{"formula": "Zr₃Sn", "sg": "Pm-3m, #221", "xc": "PBEsol+SOC", "unit cell volume (Z = 1) [Å³]": 85.91, "volume per atom [Å³]": 21.48}
{"formula": "Heusler Cu₂HfAl", "sg": "Fm-3m, #225", "xc": "r2SCAN", "conventional cell volume (16 atoms) [Å³]": 233.8}
{"formula": "Cs₂UI₄Br₂", "sg": "I4/mmm, #139", "xc": "PET-OMat-S (machine-learned potential)", "unit cell volume (18 atoms) [Å³]": 868.8, "volume per atom [Å³]": 48.26}
{"formula": "In₄Ga₂Sb₃As₃", "sg": "P3m1, #156", "xc": "PET-OMAD-S (machine-learned potential)", "cell volume [Å³]": 353.7, "number of atoms in the cell": 12}
{"formula": "BaWS4", "sg": "I41/a", "xc": "r2SCAN+rVV10", "conventional cell volume (Z = 4) [Å³]": 675.8, "volume per atom [Å³]": 28.16}
{"formula": "AlSiTe₃", "sg": "P-31m, #162", "xc": "optPBE-vdW", "unit-cell volume (10 atoms) [Å³]": 305.8}
{"formula": "In₄TaF₉", "sg": "P-43m, #215", "xc": "r2SCAN+rVV10", "unit-cell volume (14 atoms) [Å³]": 265.9}
{"formula": "TaMo₂CrO₆", "sg": "R3, #146", "xc": "r2SCAN", "remark": "doubtful", "volume of the conventional unit cell (hexagonal axes, 30 atoms) [Å³]": 322.5}
{"formula": "Ti₃S₅", "sg": "C2/c, #15", "xc": "WC", "volume of the conventional unit cell (32 atoms) [Å³]": 560.9}
{"formula": "Pd2Cu3", "sg": "P4/mmm", "xc": "PET-OMat-S (machine-learned potential)", "cell volume [Å³]": 132.6, "number of formula units Z": 2}
{"formula": "LiCuSe", "sg": "F-43m, #216", "xc": "SG4", "cell volume [Å³]": 189.9, "number of atoms in the cell": 12}
{"formula": "Ca₂PtPd", "sg": "Fm-3m, #225", "xc": "optB88-vdW", "cell volume (Z = 4) [Å³]": 343.4}
{"formula": "NbVC", "sg": "P3m1, #156", "xc": "PBE", "conventional cell volume [Å³]": 37.84, "number of formula units Z": 1}
{"formula": "ZrSiO₄", "sg": "P-4m2, #115", "xc": "PBEsol", "cell volume V (6 atoms) [Å³]": 60.13}
{"formula": "Ni₂PdCuIn₈", "sg": "P422, #89", "xc": "r2SCAN", "unit cell volume [Å³]": 229.7, "number of formula units Z": 1}
{"formula": "BaBeSnO₄", "sg": "Cm, #8", "xc": "LDA", "cell volume V (Z = 2) [Å³]": 213.3}